First-principles data

Calculations on rhombohedral Cs2Ag2CdCl6 [R-3m, no. 166] with r2SCAN+rVV10 shifted to the HSE06 gap yield a refractive index for 589 nm light polarised normal to the c axis of 1.84 and a RI at 589 nm (along c) of 1.79.

With r2SCAN shifted to the HSE06 gap, we obtain for monoclinic NdAl3(BO3)4 [C2/c, no. 15] a RI at 589 nm (30° from the c axis) of 1.70, a refractive index along the b axis at 589 nm of 1.76 and a RI at 589 nm (vibration direction 43° from a) of 1.77. When NdAl3(BO3)4 (huntite, R32) is measured, the refractive index is 1.79 (in the basal plane).

With r2SCAN+U shifted to the HSE06 gap, we obtain for orthorhombic Li4CrO4 [Cmcm, no. 63] a refractive index for 589 nm light polarised parallel to the a-axis of 1.89, a refractive index along the b axis at 589 nm of 1.79 and a RI at 589 nm (along c) of 1.85.

Calculations on InCrCl2F [P4/mmm] with r2SCAN+U shifted to the HSE06 gap yield a refractive index for 589 nm light polarised normal to the c axis of 2.33 and a RI at 589 nm (along c) of 2.15.

With r2SCAN+rVV10 shifted to the HSE06 gap, we obtain for monoclinic Tl2H2Se [C2/m, no. 12] a refractive index at 589 nm nearly normal to the ab plane of 2.66, a refractive index along the b axis at 589 nm of 3.05 and a RI at 589 nm (vibration direction 7° from a) of 3.08.

With r2SCAN shifted to the HSE06 gap, we obtain for monoclinic BaYF5 [C2/c, no. 15] a RI at 589 nm (along c) of 1.40, a refractive index along the b axis at 589 nm of 1.41 and a refractive index at 589 nm normal to the bc plane of 1.42.

With r2SCAN+rVV10 shifted to the HSE06 gap, we obtain for In2SnSe4 [P-42m] a refractive index for 589 nm light polarised normal to the c axis of 3.05 and a RI at 589 nm (along c) of 4.40.

With r2SCAN+rVV10 shifted to the HSE06 gap, we obtain for monoclinic AgIn2Po3I [Cm, no. 8] a RI at 589 nm (along c) of 3.51, a refractive index along the b axis at 589 nm of 3.40 and a refractive index at 589 nm normal to the bc plane of 3.76.

Calculations on Li3Cr2TiS6 [C2/m] with r2SCAN shifted to the HSE06 gap yield a RI at 589 nm (vibration direction 37° from a) of 2.67, a refractive index n at 32° from [010] (λ = 589 nm) of 3.35 and a RI at 589 nm (vibration direction 56° from a) of 3.57.

With r2SCAN shifted to the HSE06 gap, we obtain for monoclinic Pr3Al4AmO12 [C2, no. 5] a refractive index at 589 nm nearly normal to the ab plane of 1.96, a refractive index along the b axis at 589 nm of 2.00 and a RI at 589 nm (vibration direction 3° from a) of 2.03.

Calculations on triclinic RbAuSiH6 [P1, no. 1] with r2SCAN shifted to the HSE06 gap yield a RI at 589 nm (vibration direction 33° from a) of 1.81, a refractive index n at 12° from [010] (λ = 589 nm) of 1.83 and a RI at 589 nm (54° from the c axis) of 1.88.

With r2SCAN+U shifted to the HSE06 gap, we obtain for CaNi4O8 [R-3m] a refractive index for 589 nm light polarised normal to the c axis of 2.99 and a RI at 589 nm (along c) of 2.31.